We ran r²SCAN on Ti$_3$Ni$_2$Ir$_2$ (C2/m) and found that its intraband plasma frequency is 2.90 eV, its root-mean-square Fermi velocity is 2.60 ×10⁵ m/s, its ρ·λ is 16.4 ×10⁻¹⁶ Ω m², its lowest plasma frequency ω$_p$ is 2.78 eV, its largest intraband plasma frequency is 3.02 eV and its ρλ along the most favorable axis is 15.1 ×10⁻¹⁶ Ω m².
We ran r2SCAN+rVV10 and r2SCAN on YPSe$_4$ (P$\bar{1}$) and found that its α$_e$ is 1.00, its polaron binding energy for electrons is 25 meV, its m*$_{pol}$ (electron) is 0.83 m_0 and its effective longitudinal optical phonon frequency is 25 meV.
We ran r2SCAN+D3(BJ) on Al$_4$S$_4$TeSe (Cm) (-4.5% (100) biaxial strain, out-of-plane dimension fixed) and found that its lowest ω$_{opt}$(Γ) (< 0 if imaginary) is 50.82 cm-1.
We ran r²SCAN on La$_3$TiAs$_5$ (P6$_3$/mcm) and found that its Im ε$_{inter}$ at ħω = 3 eV is 12 and its Im ε$_{inter}$ at ħω = 5 eV is 13.
We ran r²SCAN on Sr$_2$Cu$_6$Ge$_2$P$_3$ (I4/mmm) and found that its real part of the relative permittivity at 633 nm is 5.0 and its imaginary permittivity ε″ at 633 nm is 11.
We ran r²SCAN on Mg2Pd3Ag3 (Pmmm) and found that its average Mg Bader charge is 1.59 e, its average Pd Bader charge is -0.74 e and its average Ag Bader charge is -0.32 e.
We ran r2SCAN+rVV10 on Ba$_5$Pb$_2$I$_2$ (Cmce) and found that its E$_{form}$ is -1.2 eV/atom.
We ran r2SCAN+SOC on conduction-band electrons in KLaGeS$_4$ (P2$_1$) and found that its Seebeck coefficient (1e+18 cm⁻³ doping, 300 K) is -574 μV/K, its Seebeck coefficient (1e+19 cm⁻³ doping, 300 K) is -377 μV/K, its Seebeck coefficient (1e+20 cm⁻³ doping, 300 K) is -190 μV/K and its Seebeck coefficient (1e+21 cm⁻³ doping, 300 K) is -54 μV/K.
We ran r²SCAN on Ba$_2$Mg$_6$CuZn (Fm$\bar{3}$m) and found that its zinc electric field gradient (V$_{zz}$) is 0.00 ×10²¹ V/m².
When Ti$_4$InGaC$_2$ (R$\bar{3}$m) is calculated with GGA-PBEsol, the mean atomic volume is 14 Å3/atom.
We ran r²SCAN on HoCo3Cu2 (P6/mmm) and found that its per-atom electron population of the occupied Ho(5d) states is 2.4, its centre of gravity of the occupied Ho 5d states with respect to the Fermi energy is -2.84 eV, its per-atom electron population of the occupied Co(3d) states is 7.8, its centre of gravity of the occupied Co 3d states with respect to the Fermi energy is -2.41 eV, its per-atom electron population of the occupied Cu(3d) states is 9.7 and its centre of gravity of the occupied Cu 3d states with respect to the Fermi energy is -3.48 eV.
When InF2 (C2/m) is calculated with r²SCAN, the rms vibrational amplitude of In in the a direction at 298 K is 0.135 angstrom, the RMS atomic displacement (In, b axis, 298 K) is 0.104 angstrom, the rms thermal displacement of In atoms parallel to c at 298 K is 0.136 angstrom, the rms vibrational amplitude of F in the a direction at 298 K is 0.131 angstrom, the RMS atomic displacement (F, b axis, 298 K) is 0.127 angstrom and the rms thermal displacement of F atoms parallel to c at 298 K is 0.121 angstrom.